Calculated properties

* Ca-Cu-Ag compound Ca3Cu8Ag (R3m, rhombohedral): DFT (r2SCAN) volume-specific absorption cross-section σ_abs/V of a small sphere in H₂O (400–700 nm) 29 μm²/μm³, volume-specific absorption cross-section σ_abs/V of a small sphere in H₂O (700–1350 nm) 3.6 μm²/μm³
* Ca2La3Ni2 (C2/m): DFT (r2SCAN) volume-specific absorption cross-section σ_abs/V of a small sphere in H₂O (400–700 nm) 23 μm²/μm³, volume-specific absorption cross-section σ_abs/V of a small sphere in H₂O (700–1350 nm) 5.3 μm²/μm³